{"compound": "Hf2ZrNiPd3As4", "space_group": "Pm", "method": "DFT (r2SCAN)", "states at the Fermi level per eV per atom of its element (Hf 5d)": 0.15, "states at the Fermi level per eV per atom of its element (Zr 4d)": 0.21, "states at the Fermi level per eV per atom of its element (Ni 3d)": 0.12, "states at the Fermi level per eV per atom of its element (Pd 4d)": 0.057, "states at the Fermi level per eV per atom of its element (As 4s)": 0.004, "states at the Fermi level per eV per atom of its element (As 4p)": 0.054}
{"compound": "Sb2SeS glass", "method": "r²SCAN+rVV10", "remark": "a learned potential made the glass; this method failed its lab check; its conductivities tend to be low", "Allen-Feldman thermal conductivity at 300 K [W/(m K)]": 0.166, "thermal diffusivity at 300 K [mm²/s]": 0.124}